Q: What does DFT-LDA give for rhombohedral Pb3MgSnS5 in R3m?
A: The volume of the conventional unit cell (hexagonal axes, 30 atoms) is 685.4 Å³.

Q: What does optB86b-vdW give for orthorhombic Tl3GaS3 in Cmc2_1?
A: The unit-cell volume is 765.2 Å³ and the number of formula units Z is 4.

Q: What does MACE-MPA-0 (machine-learned potential) give for hexagonal La12PdAuIn4 in P-62m?
A: The unit cell volume (Z = 1) is 576.0 Å³.

Task: estimate the r²SCAN result for Ti3BPb in Pm-3m.
Answer: volume of the conventional unit cell (5 atoms) 81.62 Å³

Q: What does GGA-PBEsol give for hexagonal VMo2N3 in P6_3/mmc?
A: The volume of the unit cell (Z = 2) is 111.8 Å³.

Task: estimate the r²SCAN result for orthorhombic Li4Ca3F10 in Immm.
Answer: unit cell volume (Z = 2) 382.5 Å³ and volume per atom 11.25 Å³

Task: estimate the GGA-PBE result for InGaSe3 in R3c.
Answer: cell volume (hexagonal axes) 735.5 Å³ and number of atoms in the cell 30

Task: estimate the GGA-PBE result for tetragonal UAsS in P4/nmm.
Answer: cell volume 121.1 Å³, number of atoms in the cell 6 and volume per atom 20.18 Å³

Task: estimate the HSE result for tetragonal Cs4Na4Po3Te in I4mm.
Answer: cell volume (Z = 2) 1026 Å³

Task: estimate the PET-MAD-S 1.6 (machine-learned potential) result for cubic ScPtAgIn in F-43m.
Answer: unit cell volume (16 atoms) 290.3 Å³

Q: What does r²SCAN give for rhombohedral GeSi6C in R3m?
A: The volume of the unit cell (hexagonal axes, Z = 3) is 434.8 Å³.

Task: estimate the r²SCAN result for hexagonal MnOs3 in P6_3/mmc.
Answer: unit-cell volume (Z = 2) 108.9 Å³ and volume per atom 13.61 Å³